First-principles data

Calculations on Zn3Sb2 in C2/m with PET-OMAD-S (machine-learned potential) yield a unit cell volume (20 atoms) of 485.9 Å³. Calculations on Mg2SnGeO6 in C2/m with r2SCAN+D3(BJ) yield a unit cell volume (20 atoms) of 197.5 Å³ and a volume per atom of 9.873 Å³. Calculations on MgPdCuGa in F-43m with r²SCAN yield a unit cell volume (Z = 4) of 230.6 Å³. With r²SCAN, we obtain for Ru2Co8In5Ga in I4/mmm a unit cell volume of 454.8 Å³ and a number of formula units Z of 2. With EAM (force field), we obtain for W2Re in Fmmm a unit cell volume of 178.3 Å³ and a number of formula units Z of 4. Calculations on ZnGeO2 in Cmc21 with GGA-PBEsol yield a unit cell volume (Z = 4) of 185.6 Å³. With GGA-PBEsol, we obtain for SrScSb in I4/mmm a unit cell volume of 350.6 Å³ and a number of atoms in the cell of 12. Calculations on GeZrO3 in Pm-3m with HSE yield a unit cell volume (Z = 1) of 68.69 Å³. Calculations on GeBi2Se2Te2 in Imm2 with GGA-PBEsol yield a unit cell volume of 424.7 Å³ and a number of formula units Z of 2. Calculations on MnAl2O4 spinel with LAK yield a unit cell volume (56 atoms) of 558.9 Å³ and a volume per atom of 9.980 Å³. Calculations on Nb3Ru5B2 in P4/mbm with r²SCAN yield a unit cell volume of 265.4 Å³ and a number of atoms in the cell of 20. With r²SCAN, we obtain for AgTe2 in P-421m a unit cell volume (6 atoms) of 178.4 Å³. Calculations on NbB4 in Immm with MS-PBEl yield a unit cell volume of 90.88 Å³ and a number of atoms in the cell of 10. Calculations on WMoCrC3 in Amm2 with MS-B86bl yield a unit cell volume (Z = 2) of 116.5 Å³ and a volume per atom of 9.712 Å³. Calculations on Li2BaTiSe4 in I-42m with r2SCAN+rVV10 yield a unit cell volume (Z = 2) of 414.4 Å³. With HSE, we obtain for alpha-CsCl a unit cell volume of 72.76 Å³, a number of formula units Z of 1 and a volume per atom of 36.38 Å³.